{"compound": "Rb2LiPuBr6", "space_group": "P21/c", "method": "r2SCAN+U", "sizes of spin moments (with spin-orbit coupling, Pu) [μB]": 4.65, "net spin moment (with spin-orbit coupling) [μB per formula unit]": 4.86}
{"compound": "tetragonal IrMnKAs₂", "space_group": "I-4m2, #119", "method": "DFT-r2SCAN", "sizes of spin moments (with spin-orbit coupling, Mn) [μB]": 3.07, "sizes of spin moments (with spin-orbit coupling, Ir) [μB]": 0.29}
{"compound": "RbZnNpTe3", "space_group": "Cmcm", "method": "r2SCAN+rVV10", "sizes of spin moments (with spin-orbit coupling, Np) [μB]": 3.69, "net spin moment (with spin-orbit coupling) [μB per formula unit]": 3.88}
{"compound": "tetragonal Pd₄NiLa₂Sb₃", "space_group": "P-4m2, #115", "method": "DFT-r2SCAN", "sizes of spin moments (with spin-orbit coupling, Ni) [μB]": 0.75}
{"compound": "MnInWO6", "space_group": "P42nm", "method": "r2SCAN+U", "sizes of spin moments (with spin-orbit coupling, Mn) [μB]": 3.40, "net spin moment (with spin-orbit coupling) [μB per formula unit]": 4.00}
{"compound": "monoclinic RhRa₃O₆", "space_group": "C2/m, #12", "method": "DFT-r2SCAN", "sizes of spin moments (with spin-orbit coupling, Rh) [μB]": 1.29, "sizes of spin moments (with spin-orbit coupling, O) [μB]": 0.17}
{"compound": "tetragonal Ga₄Ir₃Co", "space_group": "I4/mmm, #139", "method": "DFT-r2SCAN", "sizes of spin moments (with spin-orbit coupling, Co) [μB]": 1.33}
{"compound": "cubic RuUK₂O₆", "space_group": "Fm-3m, #225", "method": "DFT-r2SCAN", "sizes of spin moments (with spin-orbit coupling, Ru) [μB]": 1.07}
{"compound": "tetragonal LiCmTiO₄", "space_group": "P4/nmm, #129", "method": "DFT-r2SCAN", "sizes of spin moments (with spin-orbit coupling, Cm) [μB]": 6.17}
{"compound": "cubic InV₄Hf", "space_group": "F-43m, #216", "method": "DFT-r2SCAN", "sizes of spin moments (with spin-orbit coupling, V) [μB]": 0.99}
{"compound": "rhombohedral Pt₈NiLaCa₂", "space_group": "R-3m, #166", "method": "DFT-r2SCAN", "sizes of spin moments (with spin-orbit coupling, Ni) [μB]": 0.03}
{"compound": "rhombohedral Co₉HfLa₂", "space_group": "R-3m, #166", "method": "DFT-r2SCAN", "sizes of spin moments (with spin-orbit coupling, La) [μB]": 0.27, "sizes of spin moments (with spin-orbit coupling, Hf) [μB]": 0.40, "net spin moment (with spin-orbit coupling) [μB per formula unit]": 11.57}
{"compound": "Ca2LaPtO6", "space_group": "P21/c", "method": "DFT-r2SCAN", "sizes of spin moments (with spin-orbit coupling, Pt) [μB]": 0.21, "net spin moment (with spin-orbit coupling) [μB per formula unit]": 0.58}
{"compound": "cubic PtFe₇N₂", "space_group": "Fm-3m, #225", "method": "DFT-r2SCAN", "sizes of spin moments (with spin-orbit coupling, Pt) [μB]": 0.39, "net spin moment (with spin-orbit coupling) [μB per formula unit]": 19.64}
{"compound": "monoclinic W₂MnKO₈", "space_group": "C2/m, #12", "method": "r2SCAN+U", "sizes of spin moments (with spin-orbit coupling, Mn) [μB]": 3.30}
{"compound": "SrInPuBr6", "space_group": "P-31c", "method": "r2SCAN+U", "sizes of spin moments (with spin-orbit coupling, Pu) [μB]": 4.65, "net spin moment (with spin-orbit coupling) [μB per formula unit]": 4.86}